Calculated properties

With vdW-DF2, we obtain for BaZnIn3 (I4mm) a volume of the unit cell (10 atoms) of 323.6 Å³.